Crystal & Symmetry & Method & Remark & Result \\
\hline
YCo$_4$B$_4$ & P4$_2$/n, no. 86 & r²SCAN & - & unit-cell volume (18 atoms) 180.0 Å³ \\
In$_5$SnSbAs$_2$Te & P1, no. 1 & PBEsol & - & unit-cell volume 323.9 Å³; number of atoms in the cell 10 \\
ordered InP$_{0.25}$As$_{0.75}$ & Amm2, no. 38 & SCAN+rVV10 & - & unit-cell volume 436.7 Å³; number of atoms in the cell 16; volume per atom 27.29 Å³ \\
Ba$_3$Al$_2$Sb$_4$ & Fdd2, no. 43 & r²SCAN & - & unit-cell volume 2474 Å³; number of formula units Z 8 \\
ordered W$_{0.4}$Mo$_{0.6}$ & C2/m, no. 12 & r²SCAN & - & unit-cell volume (10 atoms) 158.1 Å³; volume per atom 15.81 Å³ \\
wurtzite InP & P63mc & PBEsol & - & unit-cell volume 101.2 Å³; number of formula units Z 2; volume per atom 25.31 Å³ \\
K$_2$MgZn$_2$Se$_4$ & C2/m, no. 12 & SevenNet-l3i5 (machine-learned potential) & - & unit-cell volume 469.1 Å³; number of atoms in the cell 18; volume per atom 26.06 Å³ \\
ordered Rb$_2$KAs$_{0.5}$P$_{0.5}$ & C2/m, no. 12 & SG4 & - & unit-cell volume (32 atoms) 1246 Å³; volume per atom 38.93 Å³ \\
Zr$_2$CoAs$_4$ & P-4m2, no. 115 & HSE12s+SOC & - & unit-cell volume (Z = 1) 123.1 Å³ \\
ZnMnSn & P4/nmm, no. 129 & PET-OMat-S (machine-learned potential) & not the ground state & unit-cell volume 105.4 Å³; number of atoms in the cell 6 \\
HfS$_3$ & P2$_1$/m, no. 11 & r2SCAN+D3 & - & unit-cell volume 163.1 Å³; number of atoms in the cell 8 \\
Ni(BF4)F & C2/c & r²SCAN & - & unit-cell volume (28 atoms) 322.8 Å³ \\
Ti2N2S & P-3m1 & r²SCAN & - & unit-cell volume (Z = 1) 60.70 Å³ \\
PdZnO$_2$ & R-3m, no. 166 & r²SCAN & - & unit-cell volume (hexagonal axes, 12 atoms) 138.6 Å³ \\
Fe$_3$TeO$_6$ & R3, no. 146 & PBEsol & - & unit-cell volume (hexagonal axes, 30 atoms) 325.3 Å³; volume per atom 10.84 Å³ \\
RhPdCu$_3$Be$_5$ & R3m, no. 160 & HSE06+D3 & - & unit-cell volume (hexagonal axes, Z = 3) 289.5 Å³ \\
CaMn$_7$O$_{12}$ & Im-3, no. 204 & r2SCAN+rVV10 & - & unit-cell volume (Z = 2) 396.0 Å³ \\
Sr3MgV2O9 & P-3m1 & r²SCAN & - & unit-cell volume 173.8 Å³; number of formula units Z 1 \\
Fr$_2$Na$_3$H$_5$ & C2/m, no. 12 & r²SCAN & - & unit-cell volume 451.2 Å³; number of formula units Z 2; volume per atom 22.56 Å³ \\
CaHg$_2$TiF$_6$ & Fm-3m, no. 225 & r2SCAN+rVV10 & - & unit-cell volume (Z = 4) 630.4 Å³ \\
ordered Ga$_{0.75}$Al$_{0.25}$P & R3m, no. 160 & PBEsol & - & unit-cell volume (hexagonal axes) 484.1 Å³; number of atoms in the cell 24 \\
La2NiGeO6 & P21/c & r2SCAN+U & - & unit-cell volume (Z = 2) 236.0 Å³ \\
Sb$_2$S$_2$Se & Pnnm, no. 58 & PBEsol & - & unit-cell volume 263.2 Å³; number of formula units Z 2; volume per atom 26.32 Å³ \\
Mo$_2$SSe$_3$ & P3m1, no. 156 & PBE+D3(BJ) & - & unit-cell volume 114.5 Å³; number of formula units Z 1 \\